Computed values

According to r²SCAN+rVV10, P41212 SiO2(100) on Fm-3m LiF(100) has a shortest distance across the interface of 1.65 Å.